Calculated properties

[r²SCAN+U] rhombohedral MgTi2VO6 [R3], T = 600 K: median free path of the heat carriers = 14 nm, median heat-carrier speed = 4.4 km/s, median lifetime of the phonons responsible for heat conduction = 2.7 ps
[r²SCAN+rVV10] cubic ordered Mg0.25Cd0.75Te [P-43m], T = 300 K: median free path of the heat carriers = 130 nm, median heat-carrier speed = 1.6 km/s, median lifetime of the phonons responsible for heat conduction = 93 ps
[r²SCAN+U] tetragonal CoGaAlO4 [P4_122], T = 300 K: median free path of the heat carriers = 170 nm, median heat-carrier speed = 4.4 km/s, median lifetime of the phonons responsible for heat conduction = 28 ps
[r²SCAN+U] trigonal Sr3Mn2TiO9 [P-3m1], T = 300 K: median free path of the heat carriers = 9.3 nm, median heat-carrier speed = 3.9 km/s, median lifetime of the phonons responsible for heat conduction = 3.5 ps
[r²SCAN] L21 Fe2NbAl, T = 300 K: median free path of the heat carriers = 66 nm, median heat-carrier speed = 3.7 km/s, median lifetime of the phonons responsible for heat conduction = 20 ps
[r²SCAN+U] monoclinic MgMnGe2O6 [C2/c], T = 600 K: median free path of the heat carriers = 27 nm, median heat-carrier speed = 3.4 km/s, median lifetime of the phonons responsible for heat conduction = 6.0 ps
[r²SCAN] monoclinic Al7BN8 [Cm], T = 600 K: median free path of the heat carriers = 37 nm, median heat-carrier speed = 6.2 km/s, median lifetime of the phonons responsible for heat conduction = 5.6 ps
[r²SCAN] ZnO [P63mc], at 300 K: median free path of the heat carriers = 78 nm, median heat-carrier speed = 2.7 km/s, median lifetime of the phonons responsible for heat conduction = 31 ps
[r²SCAN] monoclinic yttrium niobate [P2/c], T = 600 K: median free path of the heat carriers = 8.0 nm, median heat-carrier speed = 3.3 km/s, median lifetime of the phonons responsible for heat conduction = 2.2 ps
[r²SCAN] FeMo3S4 [P-1], at 600 K: median free path of the heat carriers = 6.0 nm, median heat-carrier speed = 2.9 km/s, median lifetime of the phonons responsible for heat conduction = 2.1 ps
[r²SCAN] 2H-gallium arsenide, T = 300 K: median free path of the heat carriers = 150 nm, median heat-carrier speed = 2.6 km/s, median lifetime of the phonons responsible for heat conduction = 47 ps
[r²SCAN] orthorhombic Zn2AlO2N [Cmc2_1], T = 600 K: median free path of the heat carriers = 93 nm, median heat-carrier speed = 3.3 km/s, median lifetime of the phonons responsible for heat conduction = 22 ps
[r²SCAN+rVV10] tetragonal zinc indium selenide [P-42m], T = 300 K: median free path of the heat carriers = 62 nm, median heat-carrier speed = 1.7 km/s, median lifetime of the phonons responsible for heat conduction = 30 ps
[r²SCAN] Sr3Ga3NbSi2O14 [P321], at 300 K: median free path of the heat carriers = 12 nm, median heat-carrier speed = 2.5 km/s, median lifetime of the phonons responsible for heat conduction = 4.1 ps
[r²SCAN] beta-Na2CuP2O7, T = 300 K: median free path of the heat carriers = 14 nm, median heat-carrier speed = 2.5 km/s, median lifetime of the phonons responsible for heat conduction = 5.0 ps
[r²SCAN] monoclinic BiTeO4 [C2], T = 600 K: median free path of the heat carriers = 1.3 nm, median heat-carrier speed = 1.6 km/s, median lifetime of the phonons responsible for heat conduction = 1.2 ps
[r²SCAN+U] TbFeO3 [Pnma], at 600 K: median free path of the heat carriers = 20 nm, median heat-carrier speed = 2.9 km/s, median lifetime of the phonons responsible for heat conduction = 6.8 ps
[r²SCAN] monoclinic CaZnGe2O6 [C2/c], T = 600 K: median free path of the heat carriers = 21 nm, median heat-carrier speed = 3.0 km/s, median lifetime of the phonons responsible for heat conduction = 6.6 ps
[r²SCAN+U] tetragonal SrLaCrO4 [I4mm], T = 600 K: median free path of the heat carriers = 13 nm, median heat-carrier speed = 3.5 km/s, median lifetime of the phonons responsible for heat conduction = 3.3 ps
[r²SCAN] Lu2Cu(SO4)2(TeO3)2 [P-1], at 300 K: median free path of the heat carriers = 24 nm, median heat-carrier speed = 2.2 km/s, median lifetime of the phonons responsible for heat conduction = 9.8 ps
[r²SCAN] Ca2NbWN5 [Cmc21], at 300 K: median free path of the heat carriers = 17 nm, median heat-carrier speed = 2.6 km/s, median lifetime of the phonons responsible for heat conduction = 6.6 ps
[r²SCAN] monoclinic AgPd(SO4)2 [C2/m], T = 300 K: median free path of the heat carriers = 4.0 nm, median heat-carrier speed = 2.1 km/s, median lifetime of the phonons responsible for heat conduction = 2.0 ps
[r²SCAN] monoclinic TiSn9O20 [C2/m], T = 300 K: median free path of the heat carriers = 74 nm, median heat-carrier speed = 3.7 km/s, median lifetime of the phonons responsible for heat conduction = 19 ps
[r²SCAN] cubic La3Sc5O12 [Ia-3d], T = 600 K: median free path of the heat carriers = 42 nm, median heat-carrier speed = 3.3 km/s, median lifetime of the phonons responsible for heat conduction = 9.2 ps